| crystal | space group | method | result |
|---|---|---|---|
| K2NiF4-type dicalcium silicate | I4/mmm | HSE06 | conventional cell volume (14 atoms) 147.9 Å³; volume per atom 10.56 Å³ |
| chalcopyrite manganese germanium diphosphide | - | HSE06 | conventional cell volume 338.2 Å³; number of atoms in the cell 16 |
| Mg2ScGe | P4/mmm | HSE06 | conventional cell volume 77.68 Å³; number of atoms in the cell 4 |
| La2Cu2Ga | Immm | PBEsol | conventional cell volume (Z = 2) 210.8 Å³ |
| NaTiH4 | P-6 | r²SCAN | conventional cell volume 146.5 Å³; number of atoms in the cell 18 |
| LaLuMgHfO6 | P2_1 | r²SCAN | conventional cell volume 249.2 Å³; number of atoms in the cell 20; volume per atom 12.46 Å³ |
| ThRhAs | P-43m | MS2 | conventional cell volume (Z = 4) 263.1 Å³ |
| Al3GaGe4Se4 | R-3m | HSE06+D3 | conventional cell volume (hexagonal axes) 1799 Å³; number of formula units Z 6 |
| Mg3Cu2Hg2P4 | P-3m1 | r²SCAN | conventional cell volume 194.6 Å³; number of formula units Z 1 |
| Ta5NbSb2 | P-4m2 | MACE-MPA-0 (machine-learned potential) | conventional cell volume 148.4 Å³; number of atoms in the cell 8 |
| Mg30HgZnSe31 | P4mm | r2SCAN+rVV10 | conventional cell volume 1291 Å³; number of formula units Z 1 |
| NbCrGe | P-62m | MACE-MPA-0 (machine-learned potential) | conventional cell volume (Z = 3) 134.1 Å³ |
| Pt3Si | Pm-3m | vdW-DF-cx | conventional cell volume 58.06 Å³; number of atoms in the cell 4 |
| Pb7SiC4 | P3m1 | r2SCAN+rVV10 | conventional cell volume 287.5 Å³; number of formula units Z 1 |
| Ga2Al | C2/m | PET-OMAD-S (machine-learned potential) | conventional cell volume 102.8 Å³; number of formula units Z 2 |
| BaSrPt10 | P6/mmm | MACE-MPA-0 (machine-learned potential) | conventional cell volume (12 atoms) 234.9 Å³; volume per atom 19.58 Å³ |